DFT results

## F₄OSe₃Y₄ (space group I4mm)
GGA-PBEsol results
heat of formation: -3.0 eV atom⁻¹

## K3NaSn3Se8 (space group P4/nbm)
PBE0 results
heat of formation: -0.9 eV atom⁻¹

## Ca₂GaIr₂Si (space group P4mm)
WC results
heat of formation: -0.7 eV atom⁻¹

## ScMnOs (space group Cmcm)
r²SCAN results
heat of formation: -0.4 eV atom⁻¹